Calculated properties

compound & space group & case & method & frequency below which heat is carried (50%) [cm-1] & frequency below which heat is carried (90%) [cm-1] \\
\hline
trigonal sodium lithium lanthanum phosphide (NaLi$_2$LaP$_2$) & P$\bar{3}$m1, no. 164 & T = 300 K & DFT (r2SCAN) & 57 & 195 \\
hexagonal barium platinum zirconium oxide (Ba$_3$Pt$_2$ZrO$_9$) & P6$_3$/mmc, no. 194 & T = 600 K & DFT (r2SCAN) & 57 & 296 \\
rhombohedral cadmium bromide & R$\bar{3}$m, no. 166 & T = 300 K & r²SCAN+rVV10 & 36 & 83 \\
trigonal strontium magnesium arsenide (SrMg$_2$As$_2$) & P$\bar{3}$m1, no. 164 & T = 300 K & r²SCAN+rVV10 & 75 & 123 \\
RbNaTiO3 & C2/c & at 600 K & DFT (r2SCAN) & 95 & 512 \\
tetragonal magnesium iron chromium oxide (MgFe$_3$Cr$_8$O$_{16}$) & P$\bar{4}$m2, no. 115 & T = 300 K & r²SCAN+U & 65 & 193 \\
orthorhombic aluminum molybdenum oxide (AlMoO$_4$) & Cmmm, no. 65 & T = 600 K & r²SCAN+U & 130 & 352 \\
monoclinic silver palladium chromium sulfide (Ag$_2$PdCr$_2$S$_6$) & C2/m, no. 12 & T = 300 K & DFT (r2SCAN) & 88 & 165 \\